{"formula": "KMo₃O₆(PO₄)₂", "sg": "#11", "xc": "r2SCAN+U", "C11 [GPa]": 39.9, "C12 [GPa]": 11.2, "C13 [GPa]": 30.9, "C22 [GPa]": 203, "C23 [GPa]": 21.2, "C33 [GPa]": 144}